Slack's formula on r2SCAN's elastic constants predicts that Sn2Te5 (#12) has a lattice thermal conductivity estimated with the Slack equation at room temperature of 1.0 W m-1 K-1.